Calculated properties

Ga₂TeSe₂ (No. 9), calculated at 600 K by r2SCAN+rVV10 -> lattice contribution to the thermal conductivity along a within one grain of size 100 nm 0.96 W/mK, grain-interior phonon thermal conductivity parallel to b at 100 nm grain size 0.76 W/mK, phonon thermal conductivity in the c direction inside one 100 nm grain 1.2 W/mK
PbB₅O₇F₃ (No. 36), calculated at 300 K by r²SCAN -> phonon thermal conductivity in the c direction inside one 100 nm grain 1.6 W/mK
CuIn₅Te₈ (No. 111), calculated at 600 K by r2SCAN+rVV10 -> lattice contribution to the thermal conductivity along a within one grain of size 100 nm 0.89 W/mK, grain-interior phonon thermal conductivity parallel to b at 100 nm grain size 0.89 W/mK, phonon thermal conductivity in the c direction inside one 100 nm grain 0.71 W/mK
InGa3N4 (P3m1), at 600 K by r²SCAN -> lattice contribution to the thermal conductivity along a within one grain of size 100 nm 24 W/mK, grain-interior phonon thermal conductivity parallel to b at 100 nm grain size 24 W/mK, phonon thermal conductivity in the c direction inside one 100 nm grain 9.6 W/mK
BaAgCrSe3 (P21/m), at 300 K by r²SCAN -> lattice contribution to the thermal conductivity along a within one grain of size 100 nm 0.59 W/mK, grain-interior phonon thermal conductivity parallel to b at 100 nm grain size 1.2 W/mK, phonon thermal conductivity in the c direction inside one 100 nm grain 0.56 W/mK
tetragonal MgH₂, calculated at 300 K by r²SCAN -> lattice contribution to the thermal conductivity along a within one grain of size 100 nm 20 W/mK, grain-interior phonon thermal conductivity parallel to b at 100 nm grain size 20 W/mK, phonon thermal conductivity in the c direction inside one 100 nm grain 30 W/mK
Ca₂MgAsP (No. 36), calculated at 300 K by r²SCAN -> lattice contribution to the thermal conductivity along a within one grain of size 100 nm 3.5 W/mK, grain-interior phonon thermal conductivity parallel to b at 100 nm grain size 1.7 W/mK, phonon thermal conductivity in the c direction inside one 100 nm grain 2.3 W/mK
CdI2-type MnI₂, calculated at 300 K by r2SCAN+U+rVV10 -> lattice contribution to the thermal conductivity along a within one grain of size 100 nm 2.1 W/mK, grain-interior phonon thermal conductivity parallel to b at 100 nm grain size 2.1 W/mK, phonon thermal conductivity in the c direction inside one 100 nm grain 0.39 W/mK